{"compound": "amorphous Sb₅₉Se₃₅Sn₆", "method": "r2SCAN+rVV10", "remark": "a learned potential made the glass", "harmonic cV at 100 K [J/(g K)]": 0.188, "harmonic cV at 150 K [J/(g K)]": 0.211, "harmonic cV at 200 K [J/(g K)]": 0.220, "harmonic cV at 250 K [J/(g K)]": 0.225, "harmonic cV at room temperature [J/(g K)]": 0.228, "harmonic cV at 400 K [J/(g K)]": 0.230}